Simulation summary

formula  space group  functional  result
monoclinic YZn₂Al₃  No. 12  r2SCAN  cell volume 427.9 Å³; number of atoms in the cell 24
monoclinic ordered Mg₀.₃₇₅Cd₀.₁₂₅Zn₀.₅O  No. 6  PBE  cell volume (16 atoms) 204.3 Å³
MgCdZn3Se5  Imm2  AM05  cell volume 486.4 Å³; number of atoms in the cell 20
orthorhombic GeSiO₄  No. 65  PET-OMat-S (machine-learned potential)  cell volume 106.4 Å³; number of formula units Z 2